First-principles data

compound & space group & theory & result \\
\hline
inverse spinel NiCo$_2$O$_4$ & P4$_1$22 & r2SCAN+U & unit cell volume (28 atoms) 270.8 Å³ \\
Ta2Mo3CrN6 & C2/m & DFT-r2SCAN & unit cell volume 240.4 Å³; number of atoms in the cell 24 \\